DFT results

Compound & Symmetry & Case & measured & Theory & Remark & Result \\
\hline
AlB4N3P2 & Imm2 & - & - & HSE06 & - & theoretical energy band gap 1.76 eV \\
AgLi$_3$H$_4$Se$_4$ & P2 & - & - & r2SCAN & - & electron effective mass m* 0.38 mₑ \\
Cu$_4$Ti & I4/m & (001) in-plane biaxial strain of +1.5% & - & r2SCAN & - & N(E) within ~0.2 eV of E$_F$ 0.471 states/eV per atom; energy relative to the unstrained structure 1.418 meV atom⁻¹; mean biaxial stress (tension positive) 1.203 GPa \\
SnMnCu$_2$TeSe$_3$ & Cm & - & - & r²SCAN+rVV10 & - & spacing between the uppermost valence band and the next one of like spin 0.02 eV \\
TeO$_2$ & C2/c & free holes & - & HSE06 + SOC & - & maximum PF/τ at room temperature 5.6 ×10¹⁰ W/(m K² s); maximum PF/τ at 600 K 16 ×10¹⁰ W/(m K² s); maximum PF/τ at 900 K 29 ×10¹⁰ W/(m K² s) \\
AlInZnTe$_3$Se & P1 & - & - & r²SCAN+rVV10 and r²SCAN & - & strongest IR peak position 305 cm-1; maximum IR mode intensity 285 km/mol; total infrared intensity 1480 km/mol; wavenumber of the highest-lying longitudinal polar phonon 350 cm-1 \\
IrSn/AlN(000$\bar{1}$) contact & - & - & - & r²SCAN with HSE06 band edges & this method failed its lab check & E$_c$ − E$_F$ at the interface 2.82 eV; E$_F$ − E$_v$ at the interface 2.79 eV \\
chalcopyrite GaAlAs2 & I-42d & holes & - & HSE06 + SOC & - & Seebeck coefficient α for a doping density of 1e+18/cm³ at 900 K 646 μV/K; Seebeck coefficient α for a doping density of 1e+19/cm³ at 900 K 449 μV/K; Seebeck coefficient α for a doping density of 1e+20/cm³ at 900 K 261 μV/K; Seebeck coefficient α for a doping density of 1e+21/cm³ at 900 K 117 μV/K \\
Zn$_2$Sr$_2$As$_3$ & C2/m & v$_\text{As}$ defect, 4i position, fractional coordinates 0.43, 0, 0.38 & - & r²SCAN with HSE06 band edges & - & number of unpaired electrons per defect of charge +1 0.00; number of unpaired electrons per defect of charge 0 1; number of unpaired electrons per defect of charge -1 0.00 \\
NpCe$_2$Na$_3$Se$_6$ & C2/m & - & - & r²SCAN+rVV10 & - & magnetisation μ$_{0M}$ 0.21 T \\
CuAl2-type Fe$_2$B & - & - & density = 7.43 g/cm³ & r2SCAN & - & theoretical density 7.42 g/cm^3; formation energy with respect to competing phases -28 meV atom⁻¹; E$_{coh}$ 5.41 eV per atom; density of states at the Fermi level 0.51 per eV per atom \\
In2Te & P-3m1 & - & - & Eliashberg theory (on r²SCAN's linear response, with PBEsol's spin-orbit correction) & - & γ (r2SCAN, with SOC correction if any) 3.23 mJ/(mol K²); T$_c$ (anisotropic Eliashberg, r2SCAN, any SOC correction included) 1.0 K; λ 0.57; superconducting transition temperature from isotropic Eliashberg theory 1.0 K; intrinsic London penetration depth from r²SCAN, with any correction for spin-orbit coupling 56 nm; ξ$_0$ (clean limit, r2SCAN + any SOC correction) 819 nm \\
scheelite-type MoBaO$_4$ & I4$_1$/a & - & - & HSE06, on the structure from r²SCAN, of the electrons alone, at long wavelengths & - & index of refraction calculated with HSE06 1.807; HSE06 birefringence 0.007 \\
SnAg$_7$Sr$_2$ & P$\bar{4}$m2 & - & - & r2SCAN & - & B$_0$ 57 GPa \\
AlNaSeS & Cc & - & - & r2SCAN & - & E$_{hull}$ 1 meV atom⁻¹; E$_{coh}$ 3.86 eV per atom; theoretical density 2.75 g/cm^3 \\
Mn$_4$ZrB$_2$ & Cmmm & - & - & r2SCAN & - & ρ × λ (worst axis) 64.9 ×10⁻¹⁶ Ω m² \\
Pt3Be on amorphous ZrO2 & - & - & - & r²SCAN with HSE06 band edges & a learned potential made the glass; doubtful & E$_F$ − E$_v$ at the interface 2.947 eV \\
NiAs-type TiSb & P63/mmc & - & - & HSE06 & doubtful & mean Fermi velocity ⟨v$_F$⟩ 3.177 10⁵ m/s \\
K2SnF6·H2O & Fddd & - & - & r2SCAN & - & zz component of the H electric-field-gradient tensor in its principal axis system 4.33 ×10²¹ V/m²; EFG asymmetry parameter η at the H site 0.13; absolute value of the nuclear quadrupole coupling constant of hydrogen 0.299 MHz; highest zero-field quadrupole resonance frequency of the H nuclei 0.234 MHz \\
HfCaSiO$_5$(100) surface & C2/c & O-terminated, with O and CaHfSiO beneath, from the bulk band edges & - & HSE06 & - & valence band maximum below the vacuum level 8.04 eV \\
Ni$_4$LaB(10$\bar{1}$1) surface & P6/mmm & terminated by half a plane of La, with Ni beneath & - & r2SCAN & - & shift of the outer La atoms toward the vacuum, relative to the slab midplane 0.13 angstrom \\
Sr$_4$SbPO & I4mm & - & - & r²SCAN+rVV10 & - & ratio of bulk modulus to shear modulus 1.52; longitudinal sound velocity 4.57 km/s; transverse wave speed c$_T$ 2.70 km/s; Debye-averaged speed of sound 3.00 km/s; T$_{Debye}$ 292 K; minimum lattice thermal conductivity 0.60 W/mK \\
Pb$_4$NiIr & P4/mmm & - & - & PET-OMat-S (machine-learned potential) & - & Hill shear modulus 13.40 GPa; Young's modulus E in the Hill approximation 37.60 GPa; elastic stiffness c11 82.18 GPa; elastic stiffness c12 68.93 GPa; elastic stiffness c13 41.95 GPa; elastic stiffness c33 113.0 GPa \\
PbFCl-type BaHBr & - & electrons as charge carriers & - & HSE06 + SOC & - & Seebeck coefficient α for a doping density of 1e+18/cm³ at room temperature -410 μV/K; Seebeck coefficient α for a doping density of 1e+19/cm³ at room temperature -219 μV/K; Seebeck coefficient α for a doping density of 1e+20/cm³ at room temperature -71 μV/K \\
Cu3V4S8 & Cm & - & - & r²SCAN + SOC & - & total spin magnetisation (μ₀M_spin) 0.32 T \\
ZnAu$_4$Pd$_4$ & I4/mmm & - & - & r2SCAN & - & density of states at the Fermi energy 0.34 per eV per atom \\
Ni2CuB2 & P4/mbm & - & - & r2SCAN & metallic, and in good metals electrons carry most of the heat & ratio of bulk modulus to shear modulus 2.72; longitudinal sound velocity 6.95 km/s; transverse wave speed c$_T$ 3.46 km/s; Debye-averaged speed of sound 3.88 km/s; T$_{Debye}$ 567 K; minimum lattice thermal conductivity 1.9 W/mK \\
SnAg$_3$Sr$_2$ & Pmc2$_1$ & - & - & r2SCAN & - & Sr 4d projected DOS at the Fermi level (states/eV per Sr atom) 0.71; Ag 4d projected DOS at the Fermi level (states/eV per Ag atom) 0.044; Sn 5s projected DOS at the Fermi level (states/eV per Sn atom) 0.055; Sn 5p projected DOS at the Fermi level (states/eV per Sn atom) 0.93 \\
Cd$_2$MgS$_2$Se & Imm2 & - & - & PBEsol+D3(BJ) & - & lowest zone-centre optic mode frequency (negative when imaginary) 40.82 cm-1 \\
BeSr$_2$N$_2$ & I4/mmm & - & - & r2SCAN & - & mean atomic volume 17.3 A^3/atom \\
Ni$_2$ThB$_2$C & I4/mmm & - & - & r2SCAN & - & modulus of elasticity in shear 72.0 GPa; elastic modulus (E) 193 GPa; Poisson ratio 0.34; theoretical density 9.26 g/cm^3; bulk modulus 199 GPa; elastic anisotropy (universal index) 0.62 \\
Cu2GaAlTe4 & I-4 & (101) surface, ending in Cu over Te, Cu, Te and Al, from the bulk band edges & - & HSE06 & - & E$_{vac}$ − E$_{CBM}$ 3.66 eV \\